| crystal | symmetry | functional | result |
|---|---|---|---|
| UPdGe | Pnma, #62 | r2SCAN meta-GGA | cell volume 241.8 Å³; number of formula units Z 4 |
| CaYFe2Ni2Ge2Si2 | P-4m2, #115 | r2SCAN meta-GGA | cell volume V (Z = 1) 159.6 Å³ |
| epsilon-Bi2O3 | Pccn, #56 | DFT (PBEsol) | unit cell volume 352.0 Å³; number of formula units Z 4; volume per atom 17.60 Å³ |
| Gd4BiO4Br | C2/m, #12 | r2SCAN+rVV10 | conventional cell volume (Z = 2) 393.2 Å³ |